1. LaNiSi3 (space group Cmmm): r²SCAN interband imaginary permittivity ε″ at 0.5 eV 37, interband imaginary permittivity ε″ at 0.75 eV 26, interband imaginary permittivity ε″ at 1 eV 22, interband imaginary permittivity ε″ at 1.25 eV 23, interband imaginary permittivity ε″ at 1.5 eV 24, interband imaginary permittivity ε″ at 2 eV 20
2. Hf4ZrC5 (space group I4/m): r²SCAN interband imaginary permittivity ε″ at 3 eV 10, interband imaginary permittivity ε″ at 5 eV 8.8